Computed values

Crystal; Symmetry; Method; Mean altermagnetic splitting in HSE06 [eV]
CoSbO4; I41md; HSE06; 0.096